First-principles data

GFN1-xTB (tight binding) run on tetragonal Ga₅As₄Sb (I-4m2, no. 119) finished: unit cell volume = 501.0 Å³, number of formula units Z = 2
r2SCAN run on monoclinic InZnCsBr₂Cl₄ (C2, no. 5) finished: conventional cell volume = 601.7 Å³, number of atoms in the cell = 18
HSE06 run on monoclinic HgSn₂Pb₂Se₅ (Cm, no. 8) finished: unit cell volume (Z = 2) = 571.7 Å³
PBEsol run on triclinic Bi₃In₂SbTe₂ (P1, no. 1) finished: conventional cell volume (8 atoms) = 251.1 Å³
PBEsol run on trigonal Zn₂SrGe₂ (P-3m1, no. 164) finished: volume of the conventional unit cell = 110.5 Å³, number of formula units Z = 1
LC-ωPBE run on orthorhombic Mn₂LiNaCs₂Te₄ (C222, no. 21) (remark: not the ground state) finished: volume of the conventional unit cell = 677.1 Å³, number of formula units Z = 2
r2SCAN run on hexagonal CoLaGe (P-62m, no. 189) finished: volume of the conventional unit cell = 193.8 Å³, number of atoms in the cell = 9
r2SCAN+rVV10 run on Li2NiTeO6 (Pnn2) finished: unit cell volume = 190.6 Å³, number of formula units Z = 2
PBEsol run on SnSiC (I-4m2) (remark: doubtful: it relaxed to a cell whose proportions differ from the given one's by over 8%) finished: cell volume = 199.8 Å³, number of atoms in the cell = 12, volume per atom = 16.65 Å³
PBE run on cubic elemental manganese (P4₁32, no. 213) finished: unit cell volume (20 atoms) = 217.7 Å³
BEEF-vdW run on orthorhombic AlCu (Cmme, no. 67) finished: unit-cell volume (16 atoms) = 220.8 Å³
MS1 run on hexagonal ScYCS (P-6m2, no. 187) finished: unit-cell volume (Z = 2) = 139.6 Å³
optB86b-vdW run on orthorhombic Ag₅SbS₄ (Cmc2₁, no. 36) finished: unit cell volume = 822.0 Å³, number of formula units Z = 4
r2SCAN+rVV10 run on ScGa2AlO6 (C2/c) finished: cell volume V = 426.5 Å³, number of atoms in the cell = 40
HSE06 run on monoclinic Cd₇HgCu₁₆Si₈S₃₂ (Cm, no. 8) finished: cell volume = 2496 Å³, number of formula units Z = 2, volume per atom = 19.50 Å³
r2SCAN+D4 run on trigonal GaTe₃ (P-3m1, no. 164) finished: unit cell volume = 259.0 Å³, number of atoms in the cell = 8
PET-OMat-S (machine-learned potential) run on tetragonal Al₄CuNi₃ (P4/mmm, no. 123) finished: unit cell volume (Z = 1) = 98.18 Å³, volume per atom = 12.27 Å³
HSE06 run on Ba2HgO3 (R-3m) finished: unit cell volume (hexagonal axes, Z = 3) = 408.2 Å³, volume per atom = 22.68 Å³
r2SCAN run on triclinic MoTa₈Zr₇C₁₆ (P-1, no. 2) finished: unit-cell volume = 378.6 Å³, number of atoms in the cell = 32
SevenNet-0 (machine-learned potential) run on InGaAl2O6 (Cm) finished: unit cell volume = 226.2 Å³, number of formula units Z = 2, volume per atom = 11.31 Å³
r2SCAN run on rhombohedral cesium hexafluoroniobate(V) (R-3, no. 148) finished: unit cell volume (hexagonal axes, 24 atoms) = 433.9 Å³
PET-OMAD-S (machine-learned potential) run on monoclinic AlGa₂InAs₄ (Pm, no. 6) finished: unit cell volume = 193.0 Å³, number of formula units Z = 1
PBEsol run on cubic InCd₃ (Pm-3m, no. 221) finished: unit cell volume = 87.94 Å³, number of atoms in the cell = 4
PBEsol run on Bi3SbSi6S18 (P3) finished: unit cell volume (Z = 1) = 715.7 Å³